First-principles data

Meep, on r2SCAN with the gap of HSE06 predicts that B2Er2Na2O10Te (P21/c) has a wire-grid extinction ratio at 193 nm of 7.0 dB and a wire-grid transmittance at 193 nm of 63 %.
Meep, on r2SCAN predicts that Au4MgY (F-43m) has a wire-grid extinction ratio at 193 nm of 18.7 dB and a wire-grid transmittance at 193 nm of 27 %.
an index that was given by hand predicts that O3RhY (Pnma) (gap: HSE06, wavelength: 193, period: 100, width: 30, height: 150) (remark: with an index that was given by hand) has a wire-grid extinction ratio at 193 nm of 49.7 dB, a wire-grid transmittance at 193 nm of 28 %, a film's refractive index n at 193 nm of 2.24 and a film's extinction coefficient k at 193 nm of 1.14.
Meep, on r2SCAN with the gap of HSE06 gives monticellite (CaMgSiO4) (Pnma) a wire-grid extinction ratio at 193 nm of 0.0 dB and a wire-grid transmittance at 193 nm of 96 %.
Meep, on r2SCAN with the gap of HSE06 predicts that CuHfNaSe3 (Pnma) has a wire-grid extinction ratio at 193 nm of 31.7 dB and a wire-grid transmittance at 193 nm of 26 %.